CrNi6Au (space group P4/mmm) / DFT-r2SCAN / plasma frequency 3.62 eV / rms Fermi velocity 2.59 ×10⁵ m/s / resistivity times mean free path 11.0 ×10⁻¹⁶ Ω m² / lowest plasma frequency 2.92 eV / highest plasma frequency 3.93 eV / resistivity times mean free path along best axis 9.53 ×10⁻¹⁶ Ω m²
YSc2Sb3, (100)-oriented film, t_film ≈ 8 Å, surface ∥ parent {110}_cubic / DFT-PBEsol / work function 4.09 eV
Li8Al8TiO18 (space group C2/m) / DFT-r2SCAN / density 3.43 g/cm³ / energy above competing phases 35 meV/atom / cohesive energy 5.75 eV/atom
tetragonal Pt4Cd3Al (space group I4/mmm) / TM / formation energy -0.48 eV per atom
orthorhombic Li2Si (space group Pnma) / DFT-r2SCAN / shear modulus 36 GPa / Young's modulus 83 GPa [experiment: Li2Si (phase not stated): Young's modulus = 68 GPa (approximate, read from a plot, nanoindentation)]
amorphous Zn0.5In0.39Sn0.11O1.3 / r2SCAN+rVV10 (remark: a learned potential made the glass) / density 6.26 g/cm³
tetragonal Ti2Ni2PtCuAl2 (space group P-4m2) / DFT-r2SCAN / electrons per atom (filled shells, Ti 3d) 2.9 / band centre from the Fermi level (filled shells, Ti 3d) -2.55 eV / electrons per atom (filled shells, Ni 3d) 8.9 / band centre from the Fermi level (filled shells, Ni 3d) -2.16 eV / electrons per atom (filled shells, Pt 5d) 8.9 / band centre from the Fermi level (filled shells, Pt 5d) -4.65 eV
β-In0.5Al1.5O3/β-AlGaO3 interface, pseudomorphic on β-AlGaO3(010) / a dielectric-dependent hybrid+SOC / electron barrier from the first layer into the second 0.433 eV / theoretical first layer's gap 6.210 eV / theoretical second layer's gap 6.405 eV
amorphous As–Se–S (10 at.% As, 60 at.% Se and 30 at.% S) / DFT-r2SCAN (remark: a learned potential made the glass) / static dielectric constant 7.633
Al3Sc(111)/TiSi(110) (FeB structure) interface / r2SCAN+rVV10 / work of separation 2.28 J/m² / work of adhesion (at most twice the metal's surface energy) 2.28 J/m² / contact angle 59 degrees / spacing 1.89 Å
trigonal ordered MoSe1.5S0.5 (space group P3m1), N_Se center, on the 1b lattice site, (x, y, z) = (1/3, 2/3, 0.87) / r2SCAN+rVV10 with HSE06 band edges / transition level above valence band (0/-1) 0.22 eV / transition level below conduction band (0/-1) 0.99 eV
tetragonal Y2MgGa2 (space group P4/mbm) / DFT-r2SCAN / unscreened plasma energy of free electrons 3.24 eV / least unscreened plasma energy over polarisations 2.88 eV / lowest plasmon 13.30 eV / sunlight absorbed by an opaque piece 45 % / daylight through a 10 nm film 30 % / width of hyperbolic range 0.00 eV
tetragonal LiSc4O5 (110) surface (space group I4/m) / DFT-r2SCAN / work function 2.67 eV
orthorhombic Nd2CuScS5 (space group Cmc2_1) / DFT-r2SCAN / quadrupole coupling size (Sc) 13.1 MHz / highest NQR line (Sc) 2.74 MHz
rhombohedral Sr4In2Ga (space group R-3m) / DFT-r2SCAN / field gradient Vzz (In) -1.50 ×10²¹ V/m² / field gradient's asymmetry (In) 0.00 / quadrupole coupling size (In) 28.0 MHz / highest NQR line (In) 4.66 MHz / field gradient Vzz (Ga) 0.04 ×10²¹ V/m² / field gradient's asymmetry (Ga) 0.00
orthorhombic NiAg (space group Pmma) / MACE-MPA-0 (machine-learned potential) / volume 14.5 Å³ per atom
trigonal GeSb4S7 (space group P-3m1) / r2SCAN+rVV10 / lattice constant a 3.875 Å / lattice constant c 21.67 Å / density 4.621 g/cm³ / mean distance to the nearest neighbour 2.688 Å
Cs2GaVCl6 (space group Fm-3m) / r2SCAN+U+rVV10 shifted to the HSE06 gap / refractive index at long wavelengths 1.96 / electronic permittivity 3.86 / refractive index at 589 nm 2.08 / onset of direct absorption at 1 per μm 3.29 eV / theoretical onset above band gap 1.25 eV / onset of direct absorption at 10 per μm 3.44 eV
tetragonal Hf2WNi (space group P4/mmm) / SevenNet-l3i5 (machine-learned potential) / lowest optical phonon at the zone centre (negative if imaginary) 78.23 cm⁻¹
rhombohedral K2HgUCl6 (space group R3) / r2SCAN+U / energy above hull 55 meV/atom / density 3.22 g/cm³
trigonal ScBi3Sb2Te9 (space group P3m1), +1% [11-20] uniaxial strain / r2SCAN+D3(BJ) / energy relative to the unstrained cell 0.555 meV/atom / uniaxial stress, positive in tension 0.541 GPa
trigonal ordered Rb0.5K2.5As (space group P3m1) / r2SCAN+rVV10 / elastic constant (C11) 28.4 GPa / elastic constant (C12) 13.1 GPa / elastic constant (C13) 5.2 GPa / elastic constant (C33) 33.0 GPa / elastic constant (C44) 5.4 GPa / elastic constant (C14) 0.0 GPa
cubic BaSr3Au (space group Pm-3m) / DFT-r2SCAN / field gradient Vzz (Ba) 0.00 ×10²¹ V/m² / field gradient Vzz (Sr) -6.44 ×10²¹ V/m² / field gradient's asymmetry (Sr) 0.00 / quadrupole coupling size (Sr) 47.5 MHz / highest NQR line (Sr) 7.92 MHz / field gradient Vzz (Au) 0.00 ×10²¹ V/m²
tetragonal ZrRhPtGa (space group I-4m2) / DFT-r2SCAN / field gradient Vzz (Zr) -2.04 ×10²¹ V/m² / field gradient's asymmetry (Zr) 0.00 / quadrupole coupling size (Zr) 8.69 MHz / highest NQR line (Zr) 2.61 MHz / field gradient Vzz (Rh) -4.13 ×10²¹ V/m² / field gradient's asymmetry (Rh) 0.00